Calculated properties

## orthorhombic GdZn2 (Imma, No. 74)
r²SCAN results
energy above the convex hull: 0.0 meV per atom
crystal binding energy relative to isolated atoms: 2.73 eV atom⁻¹
total density of states (TDOS) at EF: 0.70 per eV per atom
band-structure Sommerfeld coefficient γ_band: 4.98 mJ/(mol K²)
density: 7.93 g cm⁻³

## trigonal Pt2ZnGa2 (P-3m1, No. 164)
r²SCAN results
energy above the convex hull: 0.0 meV per atom
crystal binding energy relative to isolated atoms: 4.34 eV atom⁻¹
total density of states (TDOS) at EF: 0.28 per eV per atom
band-structure Sommerfeld coefficient γ_band: 3.25 mJ/(mol K²)
density: 12.23 g cm⁻³
DFT+SOC formation energy: -0.609 eV atom⁻¹